Simulation summary

Task: estimate the r2SCAN meta-GGA result for Ca8RhPd2 (Cm).
Answer: rhodium 4d occupation number per atom 9.1, mean energy of the filled rhodium 4d states measured from the Fermi level -1.85 eV, palladium 4d occupation number per atom 9.7 and mean energy of the filled palladium 4d states measured from the Fermi level -2.93 eV

Q: What does r²SCAN+rVV10 give for monoclinic C$_6$H$_{14}$N$_2$O$_9$ (C2/c)?
A: The nitrogen 2p occupation number per atom is 3.9 and the occupied N 2p band center relative to the valence band maximum is -6.75 eV.

Task: estimate the r²SCAN+rVV10 result for orthorhombic Ba(SCN)Cl·H$_2$O (Pnma).
Answer: chlorine 3p occupation number per atom 5.8 and occupied Cl 3p band center relative to the valence band maximum -1.29 eV

Task: estimate the r²SCAN+rVV10 result for C6H6BrN5 (P21).
Answer: bromine 4p occupation number per atom 5.7 and occupied Br 4p band center relative to the valence band maximum -0.41 eV

Task: estimate the r2SCAN meta-GGA result for V12MoSn3 (Pmmm).
Answer: tin 5p occupation number per atom 3.2 and mean energy of the filled tin 5p states measured from the Fermi level -3.44 eV

Task: estimate the r2SCAN meta-GGA result for orthorhombic Sr$_2$AlGe (Amm2).
Answer: aluminum 3p occupation number per atom 2.7, mean energy of the filled aluminum 3p states measured from the Fermi level -1.58 eV, germanium 4s occupation number per atom 1.5, mean energy of the filled germanium 4s states measured from the Fermi level -8.07 eV, germanium 4p occupation number per atom 3.8 and mean energy of the filled germanium 4p states measured from the Fermi level -1.79 eV

Q: What does r2SCAN meta-GGA give for HfRhIr2 (P4/mmm)?
A: The hafnium 5d occupation number per atom is 3.0, the mean energy of the filled hafnium 5d states measured from the Fermi level is -3.15 eV, the rhodium 4d occupation number per atom is 8.2, the mean energy of the filled rhodium 4d states measured from the Fermi level is -2.74 eV, the iridium 5d occupation number per atom is 7.9 and the mean energy of the filled iridium 5d states measured from the Fermi level is -2.96 eV.

Task: estimate the r2SCAN meta-GGA result for rhombohedral YCu$_3$Te$_3$ (R-3).
Answer: yttrium 4d occupation number per atom 2.0, copper 3d occupation number per atom 9.8, occupied Cu 3d band center relative to the valence band maximum -2.70 eV, tellurium 5s occupation number per atom 1.7, occupied Te 5s band center relative to the valence band maximum -12.04 eV and tellurium 5p occupation number per atom 4.7

Q: What does r2SCAN meta-GGA give for tetragonal Hf$_2$MnPd$_9$ (P4/mmm)?
A: The hafnium 5d occupation number per atom is 2.7, the mean energy of the filled hafnium 5d states measured from the Fermi level is -3.19 eV, the manganese 3d occupation number per atom is 5.4, the mean energy of the filled manganese 3d states measured from the Fermi level is -2.95 eV, the palladium 4d occupation number per atom is 9.3 and the mean energy of the filled palladium 4d states measured from the Fermi level is -2.93 eV.

Q: What does r²SCAN+rVV10 give for CdTe (P6422)?
A: The cadmium 4d occupation number per atom is 10, the occupied Cd 4d band center relative to the valence band maximum is -8.66 eV, the tellurium 5s occupation number per atom is 1.9, the occupied Te 5s band center relative to the valence band maximum is -10.99 eV, the tellurium 5p occupation number per atom is 5.0 and the occupied Te 5p band center relative to the valence band maximum is -2.25 eV.

Q: What does r²SCAN+rVV10 give for monoclinic C$_6$H$_4$BCl$_3$N$_2$Se (C2/m)?
A: The carbon 2p occupation number per atom is 2.8, the occupied C 2p band center relative to the valence band maximum is -4.94 eV, the hydrogen 1s occupation number per atom is 0.7, the occupied H 1s band center relative to the valence band maximum is -5.69 eV, the boron 2p occupation number per atom is 1.3 and the occupied B 2p band center relative to the valence band maximum is -5.08 eV.

Q: What does r2SCAN meta-GGA give for rhombohedral Na$_4$Pa$_3$UN$_8$ (R-3m)?
A: The protactinium 6d occupation number per atom is 1.9, the occupied Pa 6d band center relative to the valence band maximum is -3.47 eV, the protactinium 5f occupation number per atom is 1.5, the occupied Pa 5f band center relative to the valence band maximum is -2.23 eV, the uranium 6d occupation number per atom is 1.8 and the occupied U 6d band center relative to the valence band maximum is -3.43 eV.

Q: What does r2SCAN meta-GGA give for La6Rh2O (P21/c)?
A: The oxygen 2p occupation number per atom is 4.8 and the mean energy of the filled oxygen 2p states measured from the Fermi level is -4.95 eV.

Task: estimate the r2SCAN meta-GGA result for tetragonal Ba$_5$Au$_3$ (I4/mcm).
Answer: barium 5p occupation number per atom 6.0, mean energy of the filled barium 5p states measured from the Fermi level -14.58 eV, gold 5d occupation number per atom 9.8 and mean energy of the filled gold 5d states measured from the Fermi level -4.58 eV

Q: What does r²SCAN+rVV10 give for C12H12Ag2CoN8 (P-421c)?
A: The nitrogen 2p occupation number per atom is 3.7, the occupied N 2p band center relative to the valence band maximum is -5.06 eV, the hydrogen 1s occupation number per atom is 0.7 and the occupied H 1s band center relative to the valence band maximum is -7.12 eV.

Task: estimate the r2SCAN meta-GGA result for cubic AgCu4Er (F-43m, no. 216).
Answer: erbium 5d occupation number per atom 2.6, mean energy of the filled erbium 5d states measured from the Fermi level -2.76 eV, copper 3d occupation number per atom 9.7, mean energy of the filled copper 3d states measured from the Fermi level -3.14 eV, silver 4d occupation number per atom 9.8 and mean energy of the filled silver 4d states measured from the Fermi level -5.15 eV